{"formula": "Ni9ZrLa2", "sg": "R-3m", "xc": "DFT-r2SCAN", "ε1 at 633 nm": -4.6, "imaginary part of the relative permittivity at 633 nm": 26}
{"formula": "AuAgNb", "sg": "P4/nmm", "xc": "DFT-r2SCAN", "mean atoms-in-molecules (AIM) basin volume for Nb [Å^3]": 16.4, "mean atoms-in-molecules (AIM) basin volume for Ag [Å^3]": 16.7, "mean atoms-in-molecules (AIM) basin volume for Au [Å^3]": 19.4}
{"formula": "Ti2ScN3(010) slab", "sg": "Immm", "case": "d_slab = 8.6 Å", "xc": "PET-MAD-S 1.6 (machine-learned potential)", "surface energy per unit area [J m-2]": 1.40}
{"formula": "Ca2YW2O12As", "sg": "I41/a", "xc": "DFT-r2SCAN", "shortest As–O bond length [angstrom]": 1.71, "shortest W–O bond length [angstrom]": 1.77, "shortest Y–O bond length [angstrom]": 2.31, "shortest Ca–O bond length [angstrom]": 2.33}
{"formula": "TiNiSi-type PtTiGe", "case": "electrons", "xc": "HSE06+SOC", "absolute Seebeck coefficient S(T = 300 K) at doping level N = 1e+18 cm⁻³ [μV K⁻¹]": 14, "absolute Seebeck coefficient S(T = 300 K) at doping level N = 1e+19 cm⁻³ [μV K⁻¹]": 8, "absolute Seebeck coefficient S(T = 300 K) at doping level N = 1e+20 cm⁻³ [μV K⁻¹]": -41, "absolute Seebeck coefficient S(T = 300 K) at doping level N = 1e+21 cm⁻³ [μV K⁻¹]": -31}
{"formula": "In4Au2La", "sg": "Pnma", "xc": "DFT-r2SCAN", "volume-normalized absorption cross section of a small nanosphere in water (400–700 nm) [μm²/μm³]": 12, "volume-normalized absorption cross section of a small nanosphere in water (700–1350 nm) [μm²/μm³]": 3.7}
{"formula": "Ba2S2O8", "sg": "Pm", "xc": "DFT-r2SCAN", "computed energy gap [eV]": 3.77}
{"formula": "NiSc5", "sg": "C2/m", "xc": "PBEsol+DMFT", "largest long-lived d-shell local moment in the paramagnetic state [μB]": 0.079, "largest unscreened (instantaneous) d-shell local moment [μB]": 1.024, "QP mass enhancement": 1.032}
{"formula": "CuPt4Ca2Si3", "sg": "P-4m2", "xc": "DFT-r2SCAN", "size of the Cu NMR quadrupolar coupling CQ [MHz]": 2.81, "frequency of the uppermost Cu NQR line [MHz]": 1.40}
{"formula": "P42/mnm MnF2 (100)/F-43m GaAs (110) heterojunction", "xc": "r²SCAN+rVV10 with HSE06 band edges", "valence-band edge of MnF2 above that of GaAs [eV]": -1.90, "conduction-band edge of MnF2 above that of GaAs [eV]": 1.61}
{"formula": "Hf3Zr3GeBi2", "sg": "P-6", "case": "superlattice with a 1 + 1 repeat", "xc": "DFT-r2SCAN", "E_form [eV per atom]": -0.34}
{"formula": "SrMgIn3", "sg": "I-4m2", "case": "(100) surface, 9.3 Å film", "xc": "SCAN+rVV10", "WF [eV]": 3.74}
{"formula": "Sc6HfS8", "sg": "Fm-3m", "xc": "DFT-r2SCAN", "volume-normalized absorption cross section of a small nanosphere in water (400–700 nm) [μm²/μm³]": 36, "volume-normalized absorption cross section of a small nanosphere in water (700–1350 nm) [μm²/μm³]": 11}
{"formula": "WLi2Se4", "sg": "I-4", "xc": "DD-r²SCANH with spin-orbit coupling", "computed energy gap [eV]": 2.41}
{"formula": "NpI4Cl", "sg": "I4/m", "xc": "r²SCAN+rVV10", "electron effective mass [m₀]": 4.10}
{"formula": "Ni3Ga4", "sg": "R-3m", "xc": "DFT-r2SCAN", "bulk elastic modulus [GPa]": 149}
{"formula": "InSnSb", "sg": "P63mc", "xc": "HISS", "computed energy gap [eV]": 0.00}
{"formula": "AuAg3", "sg": "Pmmm", "xc": "DFT-r2SCAN", "interband contribution to ε2 at 0.5 eV": 55, "interband contribution to ε2 at 0.75 eV": 24, "interband contribution to ε2 at 1 eV": 9.9, "interband contribution to ε2 at 1.25 eV": 4.9, "interband contribution to ε2 at 1.5 eV": 2.8, "interband contribution to ε2 at 2 eV": 1.2}
{"formula": "ICl3", "sg": "P-1", "xc": "rev-vdW-DF2", "remark": "doubtful", "electron effective mass [m₀]": 0.57}
{"formula": "Cu2HgTiSSe3", "sg": "Cm", "xc": "SevenNet-l3i5+D3(BJ) (machine-learned potential)", "lowest Γ-point phonon frequency excluding acoustic modes (imaginary reported as negative) [cm^-1]": 28.14}
{"formula": "CdCuAgSiSe4(110) slab", "sg": "I-4", "xc": "DFT-r2SCAN", "surface energy per unit area [J m-2]": 0.49}
{"formula": "Mg3(BO3)2", "sg": "Pnnm", "case": "electrons", "xc": "HSE06+SOC", "peak relaxation-time-normalized power factor at 600 K [×10¹⁰ W/(m K² s)]": 7.9, "peak relaxation-time-normalized power factor at 900 K [×10¹⁰ W/(m K² s)]": 14}
{"formula": "Tb2OCl3", "sg": "C2/m", "xc": "r²SCAN+rVV10 with the gap of HSE06, with independent particles", "film extinction coefficient at 193 nm": 0.16, "thin-film refractive index (n) at λ = 193 nm": 2.44}
{"formula": "amorphous Zr53B28Cu13Ti6", "xc": "DFT-r2SCAN", "remark": "a learned potential made the glass", "gravimetric density [g/cm3]": 6.292, "formation energy E_f [eV per atom]": -0.211}
{"formula": "WSc6O12", "sg": "R-3", "xc": "DFT-r2SCAN", "valence-band separation Ev1 − Ev2 [eV]": 0.13}
{"formula": "SnBr2", "sg": "Pnma", "xc": "r²SCAN+rVV10", "E_form [eV per atom]": -0.83, "expt.": "formation enthalpy = -61.4 kcal/mol (298 K)"}
{"formula": "Al3Ca2Si", "sg": "R-3m", "xc": "DFT-r2SCAN", "interband contribution to ε2 at 3 eV": 14, "interband contribution to ε2 at 5 eV": 5.9}
{"formula": "Heusler GaMnRu2", "xc": "DFT-r2SCAN", "Ru-4d N(EF) per eV per Ru atom": 0.63, "Mn-3d N(EF) per eV per Mn atom": 0.38, "Ga-4s N(EF) per eV per Ga atom": 0.006, "Ga-4p N(EF) per eV per Ga atom": 0.043}
{"formula": "Rb2Li2US4", "sg": "C2/m", "xc": "r²SCAN+rVV10", "energy above the convex hull [meV atom⁻¹]": 0.0, "cohesive energy Ec [eV per atom]": 4.25, "volumetric mass density [g/cm3]": 4.18, "E_form (SOC) [eV per atom]": -1.671}
{"formula": "Zn3SeS2", "sg": "Cc", "xc": "DFT-r2SCAN", "selenium electric field gradient (Vzz) [×10²¹ V/m²]": -1.10, "Se-site field-gradient asymmetry parameter": 0.34}
{"formula": "Sr2CaB2O6", "sg": "C2/m", "xc": "DFT-r2SCAN", "volumetric mass density [g/cm3]": 4.01, "energy above the convex hull of competing phases [meV atom⁻¹]": 4, "cohesive energy Ec [eV per atom]": 6.30}
{"formula": "La3Mg3Ga8", "sg": "Immm", "xc": "DFT-r2SCAN", "remark": "metallic, and in good metals electrons carry most of the heat", "Pugh ratio (K/G)": 1.60, "compressional wave velocity [km/s]": 4.55, "vt [km/s]": 2.66, "Debye sound velocity vD [km/s]": 2.95, "Debye temperature (ΘD) [K]": 316, "theoretical minimum κL [W/(m K)]": 0.71}